Calculated properties

AuSbMo2O8 (space group #3)
functional: MACE-MPA-0 (machine-learned potential)
unit cell volume (12 atoms): 167.4 Å³

Cr3Te4 (space group #148)
functional: PBEsol
unit cell volume (hexagonal axes, Z = 6): 912.4 Å³

Rh3Co (space group #221)
functional: r²SCAN
unit cell volume: 53.12 Å³
number of atoms in the cell: 4

Zn4CdSeTe4 (space group #166)
functional: MACE-MPA-0 (machine-learned potential)
unit cell volume (hexagonal axes): 717.6 Å³
number of formula units Z: 3

W2Nb2CN3 (space group #25)
functional: SOGGA
unit cell volume (Z = 1): 83.23 Å³

AlIn2Ba8 (space group #71)
functional: r²SCAN
unit cell volume: 969.8 Å³
number of atoms in the cell: 22
volume per atom: 44.08 Å³

Al3GaLa (space group #107)
functional: r²SCAN
unit cell volume: 207.0 Å³
number of atoms in the cell: 10

Al9NbTi2 (space group #69)
functional: PET-MAD-S 1.6 (machine-learned potential)
unit cell volume (Z = 4): 751.5 Å³
volume per atom: 15.66 Å³

SnCu3 (space group #194)
functional: r²SCAN+rVV10
unit cell volume (Z = 2): 110.9 Å³
volume per atom: 13.87 Å³

Sn4Pd3Ag6Cu3 (space group #8)
functional: PBEsol
unit cell volume: 526.1 Å³
number of atoms in the cell: 32

alpha-quartz germanium dioxide
functional: rigid-ion Morse (force field)
unit cell volume: 149.6 Å³
number of formula units Z: 3

ordered Sn0.75Ge0.25Te (space group #6)
functional: rVV10
unit cell volume: 264.8 Å³
number of atoms in the cell: 8

InCaGeH (space group #156)
functional: r²SCAN
unit cell volume: 81.31 Å³
number of formula units Z: 1

CeMnTeO6 (space group P-31c)
functional: r²SCAN+U
unit cell volume: 235.4 Å³
number of formula units Z: 2

ordered Hg0.5Cd0.5ReO4 (space group #12)
functional: r²SCAN+rVV10
unit cell volume: 437.5 Å³
number of atoms in the cell: 24

GaInSc2N4 (space group #6)
functional: PBE0
unit cell volume: 110.1 Å³
number of formula units Z: 1

Al2HgAgO4 (space group #187)
functional: r²SCAN
unit cell volume (8 atoms): 92.80 Å³

NaZn9Si2 (space group I41/amd)
functional: r²SCAN
unit cell volume: 762.2 Å³
number of formula units Z: 4

beta-lutetium pyrosilicate
functional: MACE-MPA-0 (machine-learned potential)
unit cell volume (Z = 2): 280.1 Å³

Sr2N2F (space group #15)
functional: PBEsol
unit cell volume: 348.6 Å³
number of formula units Z: 4

AgPt2Mg4 (space group #166)
functional: r²SCAN
unit cell volume (hexagonal axes, 21 atoms): 377.9 Å³

HfSiO4 (space group I41/amd)
functional: HSE06
unit cell volume: 255.9 Å³
number of atoms in the cell: 24
volume per atom: 10.66 Å³

AuRb4Br3 (space group #65)
functional: MACE-MPA-0 (machine-learned potential)
unit cell volume (16 atoms): 676.4 Å³

InLaN2 (space group #61)
functional: HSE06
unit cell volume (Z = 16): 1053 Å³
volume per atom: 16.46 Å³